{"compound": "CaLaAl3O7", "space_group": "P2_1", "method": "DFT (r2SCAN)", "remark": "signs depend on the cell's orientation", "linear EO (Pockels) coefficient r63 [pm/V]": 0.59, "linear EO (Pockels) coefficient r52 [pm/V]": 0.57, "linear EO (Pockels) coefficient r43 [pm/V]": 0.46, "linear EO (Pockels) coefficient r32 [pm/V]": -0.27, "linear EO (Pockels) coefficient r41 [pm/V]": 0.25, "linear EO (Pockels) coefficient r12 [pm/V]": 0.18}
{"compound": "Ag4CdSi2S7", "space_group": "Cc", "method": "DFT (r2SCAN)", "remark": "signs depend on the cell's orientation", "linear EO (Pockels) coefficient r33 [pm/V]": 2.49, "linear EO (Pockels) coefficient r13 [pm/V]": -2.48, "linear EO (Pockels) coefficient r51 [pm/V]": -1.84, "linear EO (Pockels) coefficient r21 [pm/V]": 1.81, "linear EO (Pockels) coefficient r62 [pm/V]": 1.77, "linear EO (Pockels) coefficient r42 [pm/V]": 1.03}
{"compound": "BGGSe (BaGa2GeSe6)", "space_group": "P1", "method": "r2SCAN and r2SCAN+rVV10", "remark": "signs depend on the cell's orientation", "linear EO (Pockels) coefficient r31 [pm/V]": 0.82, "linear EO (Pockels) coefficient r53 [pm/V]": 0.63, "linear EO (Pockels) coefficient r41 [pm/V]": 0.61, "linear EO (Pockels) coefficient r52 [pm/V]": 0.44, "linear EO (Pockels) coefficient r63 [pm/V]": 0.36, "linear EO (Pockels) coefficient r13 [pm/V]": -0.23}
{"compound": "half-Heusler ErNiSb", "method": "DFT (r2SCAN)", "remark": "signs depend on the cell's orientation", "linear EO (Pockels) coefficient r41 [pm/V]": 2.21}
{"compound": "BaAsSe2", "space_group": "C2", "method": "r2SCAN and r2SCAN+rVV10", "remark": "signs depend on the cell's orientation", "linear EO (Pockels) coefficient r41 [pm/V]": -2.14, "linear EO (Pockels) coefficient r22 [pm/V]": -1.78, "linear EO (Pockels) coefficient r61 [pm/V]": 1.47, "linear EO (Pockels) coefficient r52 [pm/V]": -1.41, "linear EO (Pockels) coefficient r43 [pm/V]": 1.15, "linear EO (Pockels) coefficient r32 [pm/V]": -0.90}
{"compound": "B2AsP", "space_group": "I-42d", "method": "DFT (r2SCAN)", "remark": "signs depend on the cell's orientation", "linear EO (Pockels) coefficient r63 [pm/V]": -0.44, "linear EO (Pockels) coefficient r41 [pm/V]": -0.43}
{"compound": "ordered Sr0.25Ca0.75HfO3", "space_group": "Pm", "method": "DFT (r2SCAN)", "remark": "signs depend on the cell's orientation", "linear EO (Pockels) coefficient r11 [pm/V]": -0.77, "linear EO (Pockels) coefficient r62 [pm/V]": 0.48, "linear EO (Pockels) coefficient r42 [pm/V]": -0.32, "linear EO (Pockels) coefficient r31 [pm/V]": 0.23, "linear EO (Pockels) coefficient r53 [pm/V]": 0.22, "linear EO (Pockels) coefficient r51 [pm/V]": -0.19}
{"compound": "Pb4Zr3TiO12", "space_group": "P1", "method": "DFT (r2SCAN)", "remark": "signs depend on the cell's orientation", "linear EO (Pockels) coefficient r63 [pm/V]": 1.77, "linear EO (Pockels) coefficient r53 [pm/V]": 1.10, "linear EO (Pockels) coefficient r52 [pm/V]": 0.75, "linear EO (Pockels) coefficient r62 [pm/V]": -0.71, "linear EO (Pockels) coefficient r21 [pm/V]": -0.64, "linear EO (Pockels) coefficient r31 [pm/V]": -0.13}
{"compound": "BaCa2In6O12", "space_group": "P-6", "method": "DFT (r2SCAN)", "remark": "signs depend on the cell's orientation", "linear EO (Pockels) coefficient r22 [pm/V]": 0.26, "linear EO (Pockels) coefficient r11 [pm/V]": -0.08}
{"compound": "strontium germanate (SrGeO3)", "space_group": "P2_12_12_1", "method": "DFT (r2SCAN)", "remark": "signs depend on the cell's orientation", "linear EO (Pockels) coefficient r63 [pm/V]": 0.64, "linear EO (Pockels) coefficient r52 [pm/V]": 0.54, "linear EO (Pockels) coefficient r41 [pm/V]": 0.46}
{"compound": "RbCO2N5", "space_group": "Cc", "method": "DFT (r2SCAN)", "remark": "signs depend on the cell's orientation", "linear EO (Pockels) coefficient r53 [pm/V]": 0.79, "linear EO (Pockels) coefficient r62 [pm/V]": -0.61, "linear EO (Pockels) coefficient r33 [pm/V]": 0.47, "linear EO (Pockels) coefficient r13 [pm/V]": -0.24}
{"compound": "BiScIn2O6", "space_group": "R3", "method": "DFT (r2SCAN)", "remark": "signs depend on the cell's orientation", "linear EO (Pockels) coefficient r13 [pm/V]": -1.94, "linear EO (Pockels) coefficient r33 [pm/V]": 1.29, "linear EO (Pockels) coefficient r22 [pm/V]": -1.03, "linear EO (Pockels) coefficient r11 [pm/V]": 0.83, "linear EO (Pockels) coefficient r51 [pm/V]": 0.37, "linear EO (Pockels) coefficient r41 [pm/V]": 0.20}
{"compound": "CuBO2", "space_group": "I-42d", "method": "DFT (r2SCAN)", "remark": "signs depend on the cell's orientation", "linear EO (Pockels) coefficient r63 [pm/V]": 4.36, "linear EO (Pockels) coefficient r41 [pm/V]": 1.19}